| Formula | Space group | Functional | Result |
|---|---|---|---|
| BeO2 | Pa-3, No. 205 | r²SCAN | unit cell volume 78.17 Å³; number of atoms in the cell 12; volume per atom 6.514 Å³ |
| α-CTa2 | - | PET-OMAD-S (machine-learned potential) | unit cell volume 40.76 Å³; number of atoms in the cell 3 |
| IrRbS2 | R3m, No. 160 | HSE06 | unit-cell volume (hexagonal axes) 253.0 Å³; number of atoms in the cell 12 |
| Mn4Co3O14 | C2, No. 5 | r2SCAN+U+rVV10 | cell volume V (84 atoms) 892.9 Å³ |
| GaIrSr2N | P4/mmm, No. 123 | PBEsol | conventional cell volume (Z = 1) 108.1 Å³ |
| Ge3SSeTe | Cm | PBEsol | unit-cell volume (Z = 2) 268.1 Å³ |
| NbPt2Zn3 | P4/mmm | AM05 | conventional cell volume 86.82 Å³; number of formula units Z 1 |
| Mn3SbTe2 | Cmcm | r²SCAN | unit cell volume 564.2 Å³; number of atoms in the cell 24 |
| TiSrF5 | C2/c, No. 15 | PET-OMat-S (machine-learned potential) | unit cell volume (Z = 4) 477.0 Å³; volume per atom 17.04 Å³ |
| BiZnCu | F-43m, No. 216 | LDA | cell volume V 231.6 Å³; number of atoms in the cell 12; volume per atom 19.30 Å³ |
| PtTiTe4 | P-3m1, No. 164 | optB88-vdW | cell volume (6 atoms) 169.3 Å³ |
| NaPd3B | Pm-3m | r²SCAN | volume of the unit cell (5 atoms) 73.20 Å³; volume per atom 14.64 Å³ |
| ZrCuAl | P63/mmc | MACE-MPA-0 (machine-learned potential) | unit-cell volume 100.5 Å³; number of formula units Z 2 |
| Fr2Li2HfPo4 | C222 | r2SCAN+rVV10 | unit cell volume 722.7 Å³; number of formula units Z 2 |
| SiGe | P63mc | SCAN+rVV10 | conventional cell volume 335.8 Å³; number of atoms in the cell 16; volume per atom 20.99 Å³ |
| Y2NaNS2 | P-3m1, No. 164 | r²SCAN | unit cell volume (Z = 1) 116.3 Å³ |
| Zn3HgSnS3Te2 | Cm, No. 8 | HSE06 | conventional cell volume 524.3 Å³; number of formula units Z 2 |
| Mg4ZrTi5O16 | P1 | r²SCAN | unit-cell volume 292.8 Å³; number of atoms in the cell 26 |
| Sn2Sc2O5 | C2/c, No. 15 | r2SCAN+rVV10 | unit cell volume 553.0 Å³; number of formula units Z 4 |
| KCO3 | R-3c, No. 167 | HSE06 | unit cell volume (hexagonal axes, Z = 6) 546.0 Å³ |
| RhPdCu2Sn8Sb4 | I4/mmm | r²SCAN | unit cell volume 766.1 Å³; number of formula units Z 2; volume per atom 23.94 Å³ |
| Mg3Hf2O7 | P-1 | HSEsol | conventional cell volume (12 atoms) 149.6 Å³ |
| ordered AlP0.4As0.6 | C2, No. 5 | SevenNet-0 (machine-learned potential) | unit cell volume (20 atoms) 447.5 Å³; volume per atom 22.38 Å³ |
| InGa5As6 | P3m1, No. 156 | PET-OMat-S (machine-learned potential) | unit cell volume (12 atoms) 297.5 Å³; volume per atom 24.79 Å³ |
| Ca2IrZnC | P4/mmm | PBEsol | volume of the conventional unit cell (Z = 1) 96.63 Å³ |
| LuScAl2O6 | P3m1, No. 156 | SevenNet-l3i5 (machine-learned potential) | cell volume 119.2 Å³; number of formula units Z 1; volume per atom 11.92 Å³ |
| SnGeSeTe | R3m | LDA | unit cell volume (hexagonal axes) 621.5 Å³; number of formula units Z 6 |
| Cd2MgSeTe2 | Cm, No. 8 | PBEsol | unit cell volume (12 atoms) 380.3 Å³ |
| Cu4Sn | I4/m | AM05 | unit-cell volume 133.0 Å³; number of atoms in the cell 10 |
| Ti4Hf2CN5 | P3m1, No. 156 | PBEsol | unit cell volume 121.7 Å³; number of formula units Z 1 |
| LiMn6Ge6 | P6/mmm | r²SCAN | unit-cell volume 185.1 Å³; number of formula units Z 1 |
| Zn3Mg2SSe4 | R3m, No. 160 | r²SCAN | volume of the conventional unit cell (hexagonal axes, 30 atoms) 701.2 Å³ |